{"formula": "La-Au-In compound La3AuIn2", "sg": "P4/mmm", "xc": "DFT-r2SCAN", "μ_0M_s [T]": 0.022, "electron spin polarisation at εF [%]": 14}
{"formula": "rubidium beryllium vanadium fluoride (RbBe2VF8)", "sg": "R-3", "xc": "r²SCAN+U", "μ_0M_s [T]": 0.14}
{"formula": "Fr4Np3Si4O17", "sg": "C2/m", "xc": "r²SCAN+U", "μ_0M_s [T]": 0.069}
{"formula": "U(BH4)3", "sg": "Fm-3c", "xc": "DFT-r2SCAN", "μ_0M_s [T]": 0.19}